Calculated properties

Q: What does r²SCAN give for Ag<sub>2</sub>(HF)<sub>2</sub>(HF<sub>2</sub>)F<sub>2</sub> in #15?
A: The other spins edge below the valence band top is 0.30 eV and the other spins edge above the conduction band bottom is 3.15 eV.

Task: estimate the r2SCAN+U result for LiCeIn<sub>2</sub>Cl<sub>6</sub> in #12.
Answer: other spins edge below the valence band top 0.92 eV and other spins edge above the conduction band bottom 0.38 eV